Calculated properties

Li2BaGa2O2N2 [P42/m], temperature: 300 by HSE06 → BTE-calculated κ_latt in the direction of easiest heat flow at 300 K (DFT-HSE06) 8.96 W/mK, average lattice thermal conductivity without isotope scattering at 300 K from the Boltzmann transport equation using HSE06 5.07 W/mK, Γ_4ph/Γ_total of heat-carrying modes (300 K, BTE, HSE06) 7.0 %, phonon MFP at 50% of cumulative κL at 300 K from the HSE06 Boltzmann transport equation 25.6 nm, a-axis lattice thermal conductivity at 300 K (BTE, HSE06) 3.02 W/mK, HSE06 phonon thermal conductivity in the b direction at 300 K from Boltzmann transport theory 3.02 W/mK